Formula  Symmetry  Theory  Remark  Longitudinal speed of sound in a polycrystal [km/s]  Transverse speed of sound in a polycrystal [km/s]  Elastic Debye temperature [K]  measured
Au4In7Cu  P-43m, No. 215  PET-OMAD-S (machine-learned potential)  -  2.890  0.981  118.0  -
BaSr5S2Te2Se2  Pm  GGA-PBEsol  -  4.111  2.385  248.8  -
cubic Laves phase UIr2  -  r²SCAN  doubtful  4.308  2.305  293.5  Debye temperature 227 K (MgCu2 type, polycrystal, calorimetric, low-temperature specific heat)
NaCaCdAs  F-43m, No. 216  PET-OMAD-S (machine-learned potential)  -  3.732  2.072  239.5  -
TiTa2VC2  Pm, No. 6  GGA-PBEsol  -  6.115  3.439  489.9  -
SnPt3O8  C2/m, No. 12  GGA-PBEsol  -  5.608  2.917  436.4  -
In3GaAl2P4As2  Cm, No. 8  SevenNet-l3i5+D3(BJ) (machine-learned potential)  -  5.016  2.765  319.9  -